Computed values

r2SCAN+rVV10 shifted to the HSE06 gap gives GdTeCl (P4/nmm) a refractive index at 589 nm (across c) of 3.34 and a refractive index at 589 nm (along c) of 3.09. r2SCAN+U shifted to the HSE06 gap gives CsK2CrO4 (I-42m) a refractive index at 589 nm (across c) of 1.76 and a refractive index at 589 nm (along c) of 1.75. r2SCAN+rVV10 shifted to the HSE06 gap predicts that NaNpCl6 (C2/m) has a refractive index at 589 nm (perpendicular to the bc plane) of 1.93, a refractive index at 589 nm (along b) of 1.96 and a refractive index at 589 nm (along c) of 1.97. r2SCAN+rVV10 shifted to the HSE06 gap predicts that C4H4Cl6Ga2N2 (P2_1/c) has a refractive index at 589 nm (nearly perpendicular to the bc plane) of 1.67, a refractive index at 589 nm (at 5° from c) of 1.76 and a refractive index at 589 nm (along b) of 1.77. r2SCAN+rVV10 shifted to the HSE06 gap gives Ge2BrCl3 (C2/m) a refractive index at 589 nm (at 14° from a) of 2.04, a refractive index at 589 nm (at 46° from c) of 2.24 and a refractive index at 589 nm (along b) of 2.28. r²SCAN gives zinc-blende cobalt mononitride (remark: doubtful: two programs disagree under PBEsol) a refractive index at 589 nm of 2.410 and an extinction coefficient at 193 nm of 1.613. r2SCAN+U shifted to the HSE06 gap gives PbCoOsO6 (P312) a refractive index at 589 nm (across c) of 4.21 and a refractive index at 589 nm (along c) of 4.15. r2SCAN shifted to the HSE06 gap gives YAg5S4 (Immm) a refractive index at 589 nm (along a) of 2.87, a refractive index at 589 nm (along b) of 3.12 and a refractive index at 589 nm (along c) of 3.08. r2SCAN shifted to the HSE06 gap predicts that La2CdO2Se2 (P4_2/nmc) has a refractive index at 589 nm (across c) of 2.54 and a refractive index at 589 nm (along c) of 2.49. r2SCAN+rVV10 shifted to the HSE06 gap gives C8H13F2N3O3S (P2_1) a refractive index at 589 nm (at 51° from a) of 1.60, a refractive index at 589 nm (along b) of 1.78 and a refractive index at 589 nm (at 36° from c) of 1.84. r2SCAN+rVV10 shifted to the HSE06 gap gives LuBiSe3 (R3m) a refractive index at 589 nm (across c) of 4.11 and a refractive index at 589 nm (along c) of 3.67. r2SCAN shifted to the HSE06 gap predicts that Ba7Zr(BO3)6 (R-3) has a refractive index at 589 nm (across c) of 1.76 and a refractive index at 589 nm (along c) of 1.77. r2SCAN shifted to the HSE06 gap with spin–orbit coupling predicts that KBiCl4 (C2/c) has a refractive index at 589 nm (at 33° from a) of 1.91, a refractive index at 589 nm (along b) of 1.96 and a refractive index at 589 nm (at 54° from c) of 1.96. r2SCAN shifted to the HSE06 gap gives CaMg14ZnO16 (Pmmm) a refractive index at 589 nm (along a) of 1.75, a refractive index at 589 nm (along b) of 1.74 and a refractive index at 589 nm (along c) of 1.74. r2SCAN+rVV10 shifted to the HSE06 gap predicts that CsSnS3 (P-1) has a refractive index at 589 nm (at 4° from b) of 2.14, a refractive index at 589 nm (at 21° from a) of 2.37 and a refractive index at 589 nm (at 43° from c) of 2.46. r2SCAN shifted to the HSE06 gap predicts that AgSnF5 (C2/c) has a refractive index at 589 nm (at 4° from c) of 1.50, a refractive index at 589 nm (along b) of 1.52 and a refractive index at 589 nm (nearly perpendicular to the bc plane) of 1.56. r2SCAN+rVV10 shifted to the HSE06 gap predicts that Cs3Li2PuCl9 (P-3m1) has a refractive index at 589 nm (across c) of 1.81 and a refractive index at 589 nm (along c) of 1.85. r2SCAN shifted to the HSE06 gap gives Cu5Zn4Te3O18 (C2/c) a refractive index at 589 nm (at 17° from a) of 2.10, a refractive index at 589 nm (at 24° from c) of 2.17 and a refractive index at 589 nm (along b) of 2.18. r2SCAN+rVV10 shifted to the HSE06 gap predicts that NaLaCl4 (C2/c) has a refractive index at 589 nm (at 8° from c) of 1.75, a refractive index at 589 nm (nearly perpendicular to the bc plane) of 1.78 and a refractive index at 589 nm (along b) of 1.79. r2SCAN+U shifted to the HSE06 gap gives BaMnTeO6 (P312) a refractive index at 589 nm (across c) of 2.07 and a refractive index at 589 nm (along c) of 1.94. r2SCAN shifted to the HSE06 gap gives Pb2Te2O7 (Cm) a refractive index at 589 nm (nearly perpendicular to the ab plane) of 2.15, a refractive index at 589 nm (along b) of 2.16 and a refractive index at 589 nm (at 7° from a) of 2.23. r2SCAN+U shifted to the HSE06 gap predicts that KNi3(PO4)(P2O7) (P2_1/c) has a refractive index at 589 nm (at 5° from a) of 1.71, a refractive index at 589 nm (nearly perpendicular to the ab plane) of 1.72 and a refractive index at 589 nm (along b) of 1.74. r2SCAN shifted to the HSE06 gap predicts that LiAgMgCl4 (Imma) has a refractive index at 589 nm (along a) of 1.75, a refractive index at 589 nm (along b) of 1.77 and a refractive index at 589 nm (along c) of 1.77. r2SCAN+rVV10 shifted to the HSE06 gap predicts that Na3Ba3BiAs2 (P-62m) has a refractive index at 589 nm (across c) of 3.80 and a refractive index at 589 nm (along c) of 3.39.